- titanium orthosilicate (space group Cmmm): GGA-PBEsol (remark: doubtful) static εr 103.0 [experiment: Ti0.5Si0.5O2 (alloy): static permittivity = 23 (sol-gel film calcined at 600 C, 0.5 kHz to 13 MHz, approximate)]
- strontium thiogallate (space group Fddd): DFT-LDA static εr 9.3 [experiment: static permittivity = 14 (orthorhombic)]
- AgCdCuSiTe4 (space group I-4): r²SCAN and r²SCAN+rVV10 static εr 12.4
- Al5C3N (space group P63mc), +1.5% biaxial strain parallel to (10-10): r²SCAN static εr 14.5